Computed values

DFT (r2SCAN) predicts that Sr4HfO6 [R-3c] (300 K) has a phonon thermal conductivity (κph) of 2.9 W m⁻¹ K⁻¹, a κL (isotopically pure) of 2.9 W m⁻¹ K⁻¹, a lattice thermal conductivity at a grain size of 100 nm of 2.3 W m⁻¹ K⁻¹, a phonon thermal diffusivity Dph of 1.3 mm²/s, a CV per unit volume of 2.27 MJ/(m³ K) and a heat-capacity-weighted anharmonic linewidth (% of frequency) of 2.8.
DFT (r2SCAN) gives NbRhIn [Immm] a volume-normalised absorption cross-section of a small spherical particle in water over 400–700 nm of 12 μm²/μm³ and a volume-normalised absorption cross-section of a small spherical particle in water over 700–1350 nm of 3.4 μm²/μm³.
r²SCAN+rVV10 gives K3InAs2 [Ibam] an absolute value of eQV_zz/h at the arsenic nucleus of 122 MHz and a max. NQR freq. (As) of 60.8 MHz.
PET-OMAD-S (machine-learned potential) gives Cs3Rb2AuBiSb [R3m] an E_f of -0.45 eV atom⁻¹.
r²SCAN, from the Fermi surface predicts that Nb2InB [P6_3/mmc] has a mean free-carrier plasma frequency ωpl of 3.01 eV.
r²SCAN+rVV10 predicts that Y2Cr2S5 [Pna21] has a magnetic moment of 0.00 Bohr magnetons per atom.
r²SCAN+rVV10 predicts that ordered IrSbTe0.5S0.5(0 1 0) [P2_1] has a specific surface energy of 0.99 J/m².
r²SCAN with spin–orbit coupling gives n-type conduction in Sr4(CN2)N2 [Pnma] a thermoelectric power at 600 K and a carrier density of 1e+18 cm⁻³ of -487 μV K⁻¹, a thermoelectric power at 600 K and a carrier density of 1e+19 cm⁻³ of -292 μV K⁻¹ and a thermoelectric power at 600 K and a carrier density of 1e+20 cm⁻³ of -119 μV K⁻¹.
PBEsol+U gives ordered Ba0.5Sr0.5TiO3 [P4/mmm] (lattice fixed to that of BaSrZr2O6) an electron effective mass of 0.71 mₑ.
DFT (r2SCAN) gives BaRuCdH6 [Cm] a lowest q = 0 optical phonon frequency ν_opt (minus sign if imaginary) of 78.42 cm⁻¹, an average ε∞ of 5.382 and a long-wavelength refractive index n∞ averaged over polarisation directions of 2.320.
r²SCAN+U gives KMn(CO3)F [P-6c2] a K root mean square displacement (1D RMSD) at 298 K of 0.132 angstrom, a Mn root mean square displacement (1D RMSD) at 298 K of 0.109 angstrom, a C root mean square displacement (1D RMSD) at 298 K of 0.101 angstrom, an O root mean square displacement (1D RMSD) at 298 K of 0.131 angstrom and a F root mean square displacement (1D RMSD) at 298 K of 0.175 angstrom.
DFT (r2SCAN) gives AcReO4F2 [P1] an energy offset between the first and second valence bands of 0.07 eV.
r²SCAN+U predicts that ZnIn2CrF6 [I4/mmm] has a depth of the opposite-spin VBM below the overall VBM of 1.44 eV and an E_CBM(opposite spin) − E_CBM of 0.09 eV.
r²SCAN+rVV10 predicts that a neutral hydrogen interstitial defect in tavorite-type LiCoSO4F (supercell size: 32 atoms) has a net spin magnetisation per cell of 11 Bohr magnetons and a maximum local spin moment of 2.532 Bohr magnetons.
optB86b-vdW predicts that VPd2Pt2 [P4/m] (1 + 1 superlattice) has an electronic DOS in a window of about ±0.4 eV centered on the Fermi energy of 1.134 states/eV per atom.
DFT (r2SCAN) predicts that ruthenium-99 Mössbauer spectra of Sc3RuAl2 [P4/mmm] has an isomer shift (IS) at the Ru site relative to Ru metal of -0.08 mm/s, a Ru quadrupole coupling constant of 0.14 mm/s, an EFG Vzz (Ru) of 1.80 ×10²¹ V/m² and a ruthenium electric field gradient (EFG) asymmetry parameter of 0.00.